Calculated properties

We ran r²SCAN+rVV10 on rock-salt TlBr in Fm-3m, no. 225 and found that its CBM effective mass is 0.33 m0. In experiments on TlBr (cubic, Pm-3m), the electron mass is 0.5 m_e (polaron).